DFT results

AsO₆PtSr [P312, #149]
functional: r2SCAN
site moments (Pt): 0.27 μB
site moments (O): 0.10 μB

Al₃Ni₂Y [P6/mmm, #191]
functional: r2SCAN
interband ε2 (3 eV): 12
interband ε2 (5 eV): 8.1

BiLa₃Sb₂ [Immm, #71]
functional: r2SCAN+rVV10
elastic constant (C44): 20.7 GPa
elastic constant (C55): 60.7 GPa
elastic constant (C66): 20.8 GPa

PdRu₂Sc₄Sn [R3̄m, #166], 99Ru Mössbauer resonance
functional: r2SCAN
isomer shift against Ru metal (Ru): -0.08 mm/s
quadrupole coupling (Ru): -0.05 mm/s
field gradient Vzz (Ru): -0.62 ×10²¹ V/m²
field gradient's asymmetry (Ru): 0.00

Cl₈Fe₂KPd [C2/m, #12]
functional: r2SCAN+U+rVV10
electron effective mass: 12.00 m_e

Al₃RuW₂ [P6₃/mmc, #194]
functional: MACE-MPA-0 (machine-learned potential)
elastic constant C44: 89.07 GPa
Poisson's ratio (Hill average): 0.334
longitudinal speed of sound in a polycrystal: 5.714 km/s
transverse speed of sound in a polycrystal: 2.854 km/s
elastic Debye temperature: 390.6 K

AsPRu [Pmn2₁, #31]
functional: r2SCAN + spin-orbit coupling
remark: The undoped crystal's own electrons and holes change the coefficient by 10 μV/K or more up to 10¹⁸ per cm³ at 600 K and up to 10¹⁹ at 900 K, and the second set's often at heavier doping and lower temperature too. Those values hang on the gap, and on giving electrons and holes the same relaxation time. r2SCAN usually makes a gap too narrow. HSE06 gives these bands a gap of 0.98 eV
undoped conductivity over relaxation time (300 K): 3.3e-05 ×10¹⁸ per Ω m s
undoped conductivity over relaxation time (600 K): 0.032 ×10¹⁸ per Ω m s
undoped conductivity over relaxation time (900 K): 0.44 ×10¹⁸ per Ω m s

AuGaZn₂ [P2₁/m, #11]
functional: r2SCAN
absorption of a small sphere in water (400 to 700 nm): 9.9 μm²/μm³
absorption of a small sphere in water (700 to 1350 nm): 3.1 μm²/μm³

Hf2TiO5 [Cmc21]
functional: PBEsol
magnetic moment: 0.25 μB/atom

B₂Li₃O₆Sc [P2₁/c, #14]
functional: r2SCAN
rms displacement along one axis at 0 K (Li): 0.086 Å
rms displacement along one axis at 0 K (Sc): 0.041 Å
rms displacement along one axis at 0 K (B): 0.052 Å
rms displacement along one axis at 0 K (O): 0.057 Å

Rb2AgAs3Se6 [P21/c], interstitial Se
functional: r2SCAN+rVV10 with HSE06 band edges
remark: further charges may be stable
emission width at 300 K (hole capture at charge -2): 0.35 eV

La₂Ni₄PdSi₃ [P4̄m2, #115]
functional: r2SCAN
states at the Fermi level per eV per atom of its element (La 5d): 0.67
states at the Fermi level per eV per atom of its element (La 4f): 0.089
states at the Fermi level per eV per atom of its element (Ni 3d): 0.68
states at the Fermi level per eV per atom of its element (Pd 4d): 0.41
states at the Fermi level per eV per atom of its element (Si 3p): 0.58

CuTh₂ [I4/mcm, #140]
functional: r2SCAN
nearest neighbours (Cu–Cu): 2.85 Å
nearest neighbours (Th–Cu): 3.10 Å

BaO₃Sn₂ [C2/m, #12]
functional: HSE06
calculated least direct gap: 0.69 eV
calculated band gap with spin-orbit coupling: 0.67 eV
calculated least direct gap with spin-orbit coupling: 0.69 eV

NiAlO(AsO4) [P-1]
functional: r2SCAN+U
bulk modulus: 142 GPa

amorphous Y2O3
functional: r2SCAN+rVV10
remark: a learned potential made the glass; this method failed its lab check; its conductivities tend to be low
Allen-Feldman thermal conductivity at 300 K: 0.923 W/(m K)
thermal diffusivity at 300 K: 0.407 mm²/s

CoCrNi [Imm2, #44]
functional: r2SCAN
formation energy: 0.14 eV/atom

Sr₂B₅O₉(OH)·H₂O [P1, #1]
functional: r2SCAN
gap slope with pressure: 97.0 meV/GPa
calculated gap slope with log volume: -6.82 eV
calculated least direct gap slope with log volume: -6.73 eV
hydrostatic bulk modulus: 70.3 GPa

TlBCl4 [P-421c]
functional: r2SCAN shifted to the HSE06 gap + spin-orbit coupling
refractive index at 589 nm (across c): 1.85
refractive index at 589 nm (along c): 1.88

Th2Ge [I4/mcm], (101) surface, 11.6 Å film
functional: HSE06
remark: doubtful: it includes the strain energy of another functional's geometry
surface energy: 1.43 J/m2

CuAuInAlTe4 [C2]
functional: optB88-vdW
calculated band gap: 0.00 eV

C₈H₉NOS [P1̄, #2]
functional: r2SCAN+rVV10
gap slope with pressure: -79.5 meV/GPa
calculated gap slope with log volume: 0.90 eV
calculated least direct gap slope with log volume: 0.78 eV
hydrostatic bulk modulus: 11.4 GPa

ScSn₂Y [Pmc2₁, #26]
functional: r2SCAN
bulk modulus: 72 GPa

KPbIrH6 [P3m1]
functional: HSE06+BSE
binding energy of the lowest direct exciton: 0.517 eV
energy of the lowest bright exciton: 2.572 eV

Nb₆RhSn [Pm3̄, #200]
functional: r2SCAN
mean Bader charge (Nb): 0.45 e
mean Bader charge (Rh): -1.65 e
mean Bader charge (Sn): -1.04 e

ordered W₀.₂₅Mo₀.₇₅(101̄1) surface [R3̄m, #166], 2 Mo termination above WMo
functional: r2SCAN
work function: 4.08 eV

C₄H₄Li₂O₆ (lithium tartrate) [Cc, #9], 300 K
functional: r2SCAN+rVV10
frequency below which heat is carried (50%): 55 cm-1
frequency below which heat is carried (90%): 134 cm-1

Cu₃Ga₃Se₂Te₄ [C2, #5], V_{Se} center, 2a site, fractional coordinates 0, 0.25, 0, growth limit where the defect forms most readily
functional: r2SCAN+rVV10 with HSE06 band edges
remark: further charges may be stable
formation energy with Fermi level at valence band top (charge 0): 1.89 eV
formation energy with Fermi level at valence band top (charge -2): 3.58 eV

Cl₆MgMnPb [P3̄1c, #163]
functional: r2SCAN+U+rVV10
largest spin moment within a sphere: 4.49 μB

HLaPdSi [P4/nmm, #129]
functional: r2SCAN
formation energy: -0.86 eV/atom

Ba3Cu2Sn4 [C2/m]
functional: r2SCAN
mean Bader charge (Ba): 1.28 e
mean Bader charge (Cu): -0.45 e
mean Bader charge (Sn): -0.73 e

O₆PtSrTe [P312, #149]
functional: r2SCAN
isochoric specific heat at 298 K: 0.327 J/(g K)